First-principles data

* (0001) Hf<sub>3</sub>Se<sub>2</sub> surface in P6<sub>3</sub>/mmc, hexagonal, slab: large: RPBE ΔE_H (RPBE) -1.00 eV, ΔE_S (RPBE) -2.67 eV, ΔE_H* − ΔE_S* (RPBE) 1.67 eV